## Cd3Mg2S5 (space group R3m, rhombohedral)
r2SCAN meta-GGA results
volume of the unit cell (hexagonal axes): 728.7 Å³
number of atoms in the cell: 30
volume per atom: 24.29 Å³

## HfSe6Sn2 (space group C2/m, monoclinic)
optB88-vdW results
volume of the unit cell: 488.7 Å³
number of atoms in the cell: 18